Calculated properties

Compound, Space group, Theory, Result
ordered LaGa1.5Al1.5, "Pm, monoclinic", DFT-r2SCAN, mean Bader basin volume (La) 23.8 Å³; mean Bader basin volume (Ga) 23.5 Å³; mean Bader basin volume (Al) 19.2 Å³
Sc2HfSb3, "I4/mmm, tetragonal", r²SCAN+rVV10, mean Bader basin volume (Sc) 12.1 Å³; mean Bader basin volume (Hf) 16.2 Å³; mean Bader basin volume (Sb) 35.9 Å³
FeCo, "P2_1/m, monoclinic", DFT-r2SCAN, mean Bader basin volume (Fe) 11.0 Å³; mean Bader basin volume (Co) 11.7 Å³
TiVAl2, "P4/mmm, tetragonal", DFT-r2SCAN, mean Bader basin volume (Ti) 12.0 Å³; mean Bader basin volume (V) 15.0 Å³; mean Bader basin volume (Al) 17.3 Å³
C17H21N, "P-1, triclinic", r²SCAN+rVV10, mean Bader basin volume (C) 9.2 Å³; mean Bader basin volume (H) 7.0 Å³; mean Bader basin volume (N) 11.2 Å³
Ca2Pt3AgGe4, P-4m2, DFT-r2SCAN, mean Bader basin volume (Ca) 13.9 Å³; mean Bader basin volume (Pt) 25.1 Å³; mean Bader basin volume (Ag) 19.5 Å³; mean Bader basin volume (Ge) 17.2 Å³
Zr2MoPt, P4/mmm, DFT-r2SCAN, mean Bader basin volume (Zr) 14.0 Å³; mean Bader basin volume (Mo) 21.6 Å³; mean Bader basin volume (Pt) 24.2 Å³
Pd5Sb, "C2/m, monoclinic", DFT-r2SCAN, mean Bader basin volume (Pd) 15.5 Å³; mean Bader basin volume (Sb) 16.7 Å³
TlAgCuBr3, "P2_1/m, monoclinic", r²SCAN+rVV10, mean Bader basin volume (Tl) 30.0 Å³; mean Bader basin volume (Ag) 19.8 Å³; mean Bader basin volume (Cu) 13.6 Å³; mean Bader basin volume (Br) 31.5 Å³
La2AgAl5, Cmcm, DFT-r2SCAN, mean Bader basin volume (La) 23.9 Å³; mean Bader basin volume (Ag) 30.3 Å³; mean Bader basin volume (Al) 20.2 Å³
K2MgO2, "Ibam, orthorhombic", DFT-r2SCAN, mean Bader basin volume (K) 19.3 Å³; mean Bader basin volume (Mg) 5.1 Å³; mean Bader basin volume (O) 20.3 Å³
RbNaHg2Br6, R-3, r²SCAN+rVV10, mean Bader basin volume (Rb) 28.8 Å³; mean Bader basin volume (Na) 9.3 Å³; mean Bader basin volume (Hg) 21.0 Å³; mean Bader basin volume (Br) 38.0 Å³
Ta4VFe3, Pmmm, DFT-r2SCAN, mean Bader basin volume (Ta) 15.6 Å³; mean Bader basin volume (V) 11.7 Å³; mean Bader basin volume (Fe) 14.2 Å³
C6H12N2O5, C2/c, r²SCAN+rVV10, mean Bader basin volume (C) 6.0 Å³; mean Bader basin volume (H) 5.1 Å³; mean Bader basin volume (O) 14.6 Å³; mean Bader basin volume (N) 16.3 Å³
Cs2As2OF10, "P2_1/m, monoclinic", DFT-r2SCAN, mean Bader basin volume (Cs) 36.0 Å³; mean Bader basin volume (As) 5.2 Å³; mean Bader basin volume (O) 13.5 Å³; mean Bader basin volume (F) 15.4 Å³
Y3Ni2Zn4, C2/m, DFT-r2SCAN, mean Bader basin volume (Y) 15.9 Å³; mean Bader basin volume (Ni) 20.6 Å³; mean Bader basin volume (Zn) 20.2 Å³